Computed values

| Crystal | Space group | Method | Result |
|---|---|---|---|
| Y6BiP3Se2 | C2/m | r²SCAN | elastic stiffness constant C11 177 GPa; elastic stiffness constant C12 28.9 GPa; elastic stiffness constant C13 35.4 GPa; elastic stiffness constant C22 150 GPa; elastic stiffness constant C23 65.1 GPa; elastic stiffness constant C33 142 GPa |
| CdBeSe2 | Pmn2_1 | r²SCAN | elastic stiffness constant C11 92.6 GPa; elastic stiffness constant C12 28.3 GPa; elastic stiffness constant C13 41.9 GPa; elastic stiffness constant C22 123 GPa; elastic stiffness constant C23 55.7 GPa; elastic stiffness constant C33 87.3 GPa |
| Fe2WO6 | Pnnm | r2SCAN+U | elastic stiffness constant C11 141 GPa; elastic stiffness constant C12 72.0 GPa; elastic stiffness constant C13 116 GPa; elastic stiffness constant C22 301 GPa; elastic stiffness constant C23 119 GPa; elastic stiffness constant C33 312 GPa |
| Mg6Zn5In | P2/m | r²SCAN | elastic stiffness constant C44 35.4 GPa; elastic stiffness constant C55 9.4 GPa; elastic stiffness constant C66 35.7 GPa; elastic stiffness constant C15 -2.1 GPa; elastic stiffness constant C25 0.9 GPa; elastic stiffness constant C35 0.0 GPa |
| VIr3Al2 | P4/mmm | r²SCAN | elastic stiffness constant C11 483 GPa; elastic stiffness constant C12 101 GPa; elastic stiffness constant C13 193 GPa; elastic stiffness constant C33 369 GPa; elastic stiffness constant C44 158 GPa; elastic stiffness constant C66 130 GPa |
| CsCl-type ScPt | - | r²SCAN | elastic stiffness constant C11 193 GPa; elastic stiffness constant C12 130 GPa; elastic stiffness constant C44 53.1 GPa |
| La6Ge2AsSe3 | C2/m | r2SCAN+rVV10 | elastic stiffness constant C11 150 GPa; elastic stiffness constant C12 23.8 GPa; elastic stiffness constant C13 27.1 GPa; elastic stiffness constant C22 120 GPa; elastic stiffness constant C23 61.4 GPa; elastic stiffness constant C33 113 GPa |
| CaMg2F6 | C2/m | r²SCAN | elastic stiffness constant C46 8.3 GPa |
| Y2AgIn8 | P4/mmm | r²SCAN | elastic stiffness constant C11 94.3 GPa; elastic stiffness constant C12 34.1 GPa; elastic stiffness constant C13 47.4 GPa; elastic stiffness constant C33 92.2 GPa; elastic stiffness constant C44 23.0 GPa; elastic stiffness constant C66 20.2 GPa |
| LaOS | Cmce | r²SCAN | elastic stiffness constant C44 64.6 GPa; elastic stiffness constant C55 30.0 GPa; elastic stiffness constant C66 29.5 GPa |
| TlAg6F12 | R-3 | r²SCAN | elastic stiffness constant C15 -1.7 GPa |
| ZnPtF6 | R-3 | r²SCAN | elastic stiffness constant C15 -0.1 GPa |
| ScPSe4 | P-1 | r2SCAN+rVV10 | elastic stiffness constant C45 1.0 GPa; elastic stiffness constant C46 -1.4 GPa; elastic stiffness constant C56 2.3 GPa |
| BaSr5Mg6 | Cmmm | r²SCAN | elastic stiffness constant C11 41.6 GPa; elastic stiffness constant C12 1.4 GPa; elastic stiffness constant C13 16.5 GPa; elastic stiffness constant C22 41.1 GPa; elastic stiffness constant C23 16.6 GPa; elastic stiffness constant C33 25.8 GPa |
| YNi5Si2 | Immm | r²SCAN | elastic stiffness constant C11 233 GPa; elastic stiffness constant C12 111 GPa; elastic stiffness constant C13 127 GPa; elastic stiffness constant C22 333 GPa; elastic stiffness constant C23 87.6 GPa; elastic stiffness constant C33 271 GPa |
| KOH·4H2O | P2_1/c | r2SCAN+rVV10 | elastic stiffness constant C46 -2.3 GPa |